Computed values

r²SCAN+rVV10 predicts that La2Sb2TeS (P4mm, no. 99) has a PDOS(EF) of lanthanum 5d orbitals per eV per atom of La of 0.030, a PDOS(EF) of lanthanum 4f orbitals per eV per atom of La of 0.014, a PDOS(EF) of antimony 5s orbitals per eV per atom of Sb of 0.035, a PDOS(EF) of antimony 5p orbitals per eV per atom of Sb of 0.16, a PDOS(EF) of tellurium 5s orbitals per eV per atom of Te of 0.001 and a PDOS(EF) of tellurium 5p orbitals per eV per atom of Te of 0.012.
r²SCAN + SOC gives C15H20Cl2NRh (P21/m, no. 11) a valence-band spin-splitting energy of 0.00 meV, a linear spin-splitting coefficient for holes of 0.00 eV Å, a magnitude of the conduction-band spin splitting of 0.00 meV and a coefficient α of the linear-in-k spin splitting in the conduction band of 0.00 eV Å.
r2SCAN predicts that ZnRhNi2N (P4/mmm, no. 123) has a zinc electric field gradient (Vzz) of 3.47 ×10²¹ V/m², an EFG asymmetry (Zn) of 0.00, an unsigned quadrupole coupling constant (QCC) of Zn of 10.2 MHz, a highest Zn NQR frequency of 3.07 MHz, a nitrogen electric field gradient (Vzz) of 0.87 ×10²¹ V/m² and an EFG asymmetry (N) of 0.00.
r2SCAN predicts that Sc6ZrS8 (Fm-3m) has a volumetric mass density of 3.67 g cm⁻³, a signed distance to the hull of all other phases (positive above) of 38 meV/atom, a cohesive energy per atom of 5.68 eV per atom and a density of states at the Fermi level of 0.48 per eV per atom.
r2SCAN predicts that PuRh3Na3S8 (R-3m, no. 166) has an energy above the convex hull of 56 meV/atom, a cohesive energy per atom of 4.18 eV per atom, a volumetric mass density of 5.02 g cm⁻³ and a heat of formation with spin-orbit effects included of -1.089 eV per atom.
r2SCAN gives Cu3Os on amorphous Al2O3 (remark: a learned potential made the glass; this method failed a lab check: effective work function on HfO₂) a WF_eff of 4.101 eV.
r²SCAN+rVV10 shifted to the HSE06 gap predicts that MgBiRbTe3 (P21/m, no. 11) has a refractive index at 589 nm at 12° to the c axis of 3.09, a principal refractive index at 589 nm (30° from a) of 3.58 and a nb(589 nm) of 4.08.
r2SCAN gives Ga4Rh5Ca2 (Fmmm, no. 69) a Re εr at 633 nm wavelength of -4.5 and an Im(ε) at 633 nm of 12.
LDA gives Ga3InSb2As2 (R3m, no. 160) a formation energy of -0.19 eV per atom.
r2SCAN predicts that WTi2 (I4/mmm, no. 139) has a volume-specific absorption cross-section σ_abs/V of a small sphere in H₂O (400–700 nm) of 13 μm²/μm³ and a volume-specific absorption cross-section σ_abs/V of a small sphere in H₂O (700–1350 nm) of 4.8 μm²/μm³.
PBEsol+DMFT gives Zn6TiLu5 (Immm, no. 71) (fixed Y5TiZn6 cell) (remark: doubtful: the result may owe much to the strain of another method's geometry) a maximum long-time d-shell magnetic moment in the paramagnetic phase of 1.234 Bohr magnetons and a maximum instantaneous local moment of a d shell of 2.006 Bohr magnetons.
r²SCAN+rVV10 predicts that PtSi(101) on a TmMg(110) substrate has a shortest film–substrate distance of 2.62 Å and a work function difference (PtSi minus TmMg) of 1.20 eV.
r2SCAN gives GaCuHfSc (F-43m, no. 216) an electronic density of states N(EF) with SO coupling of 0.51 per eV per atom.
r²SCAN+rVV10 with HSE06 band edges predicts that the Cu(111)–MgO(110) interface has a φBn of 3.02 eV.
r2SCAN gives Y2ScAg (Imm2) a density of states at the Fermi level of 1.32 per eV per atom.
r2SCAN gives Co4MnTa (F-43m, no. 216) an elastic stiffness constant C11 of 267 GPa, an elastic stiffness constant C12 of 165 GPa and an elastic stiffness constant C44 of 114 GPa.
PBEsol gives SnCa3F2 (Cmcm, no. 63) a lowest optical phonon frequency at Γ (imaginary shown as negative) of 47.51 1/cm.
r²SCAN + SOC predicts that holes in BeSrF4 (P21/c, no. 14) (remark: The holes are so heavy that they may hop rather than move in bands, which the calculation assumes) has a S at carrier concentration 1e+18 cm⁻³ and T = 900 K of 894 μV/K, a S at carrier concentration 1e+19 cm⁻³ and T = 900 K of 696 μV/K, a S at carrier concentration 1e+20 cm⁻³ and T = 900 K of 498 μV/K and a S at carrier concentration 1e+21 cm⁻³ and T = 900 K of 299 μV/K.
r2SCAN gives a (100) slab of AuFrSe (Cmcm, no. 63) (film thickness 10.9 Å) a surface formation energy of 0.16 J/m^2.
r²SCAN+U gives NiPbF6 (R-3, no. 148) (at a temperature of 300 K) a lattice thermal conductivity κL of 5.3 W/m-K, a κL (isotopically pure) of 5.3 W/m-K, a lattice thermal conductivity at a crystallite size of 100 nm of 3.8 W/m-K, a phonon thermal diffusivity of 2.0 mm²/s, a constant-volume heat capacity of 2.64 MJ/(m³ K) and a Cv-weighted anharmonic phonon linewidth as % of frequency of 3.3.
HSE06 with spin-orbit coupling where it matters, over all directions gives Ga2CuAsSe2 (I-4m2, no. 119) a me* of 0.10 m_0.
r2SCAN gives InAgCa (Imm2, no. 44) an imaginary part of the dielectric constant due to interband transitions at 3 eV of 6.6 and an imaginary part of the dielectric constant due to interband transitions at 5 eV of 5.0.
r²SCAN+rVV10 gives Bi4YLa3 (Cmmm, no. 65) an electronic density of states N(EF) with SO coupling of 0.14 per eV per atom.
r²SCAN+rVV10 predicts that UBiTe (P4/nmm, no. 129) has a uranium site moment of 2.72 Bohr magnetons and a tellurium site moment of -0.06 Bohr magnetons.